First-principles data

rhombohedral CsBr3 [R-3m, rhombohedral] by LDA -> cell volume V (hexagonal axes, 12 atoms) 628.2 Å³
tetragonal La2Fe2In [P4/mbm, tetragonal] by r2SCAN -> cell volume V 240.2 Å³, number of formula units Z 2
orthorhombic Ta4NbPt [Amm2, orthorhombic] by PBEsol -> cell volume V (Z = 2) 204.7 Å³
rhombohedral CaEuU2O8 [R-3m, rhombohedral] by r2SCAN -> cell volume V (hexagonal axes) 467.6 Å³, number of atoms in the cell 36
Cs2HfF6 [Fm-3m] by r2SCAN -> cell volume V (Z = 4) 784.8 Å³
orthorhombic Rh3Zn5 [Cmmm, orthorhombic] by r²SCAN+rVV10 -> cell volume V (16 atoms) 211.5 Å³
tetragonal LaIr2Ga2 [I4/mmm, tetragonal] by r²SCAN+SOC -> cell volume V (10 atoms) 188.3 Å³
orthorhombic Nb2MoO8 [Cmm2, orthorhombic] by PET-MAD-S 1.6 (machine-learned potential) -> cell volume V (22 atoms) 308.8 Å³
tetragonal TiTaNbSi3 [I4mm, tetragonal] by SevenNet-l3i5 (machine-learned potential) -> cell volume V 205.6 Å³, number of formula units Z 2, volume per atom 17.13 Å³
tetragonal MgTaRh2 [P4/mmm, tetragonal] by SevenNet-0 (machine-learned potential) (remark: doubtful: it relaxed to a cell whose proportions differ from the given one's by over 8%) -> cell volume V 64.93 Å³, number of formula units Z 1, volume per atom 16.23 Å³
kotulskite (PdTe) [P63/mmc, hexagonal] by r²SCAN+rVV10 -> cell volume V 85.72 Å³, number of atoms in the cell 4
K2Cd [P6/mmm] by MACE-MPA-0 (machine-learned potential) -> cell volume V (3 atoms) 141.0 Å³, volume per atom 46.99 Å³